* TaOs3Be8 (P3m1): r²SCAN electron count per formula unit in the interstitial region 2.01